According to DFT-r2SCAN, VZrCN (R3m) (remark: doubtful) has a lattice constant c of 15.17 Å.